Sn2PtSe3S3 (P1, No. 1) | DFT-HSE06 (remark: doubtful: it includes the strain energy of another functional's geometry) | enthalpy of mixing ΔH_mix from the P-31m end members Sn2PtSe6 and Sn2PtS6 3.723 meV atom⁻¹
Rh2GeSi (P21/m, No. 11) | DFT-r2SCAN | interband ε2 averaged over 800–2500 nm 11
Tb2OsB6 (Pbam, No. 55) | DFT-r2SCAN | lightness (L*) 72 | color coordinate a* -1 | CIELAB b* (+ yellow, − blue) 0.00 | C* 1
Sc4RuCo (I422, No. 97), at 4 GPa | DFT-HSE06 | elastic constant C33 214.4 GPa | elastic constant C44 4.15 GPa | isotropic Poisson ratio (VRH) 0.410 | vL (polycrystal) 5.255 km s⁻¹ | polycrystalline transverse sound velocity 2.053 km s⁻¹ | Debye temperature derived from elastic moduli 262.0 K